Computed values

compound, space group, case, method, mean frequency-normalised phonon linewidth at 300 K from HSE06 Boltzmann transport [%], "coherence fraction κ_C/κ_L at 300 K (HSE06, BTE) [%]"
HfVO4, P2/c, temperature: 300, Boltzmann equation in the hybrid HSE06, 1.97, 5.55